Computed values

Cu1 K2 Ni1 O4 [Pmn2₁] was studied in r²SCAN+U, for its lowest face, where its E_surf equals 0.23 J m-2 and its surface ionisation potential (IP) of the facet equals 3.82 eV.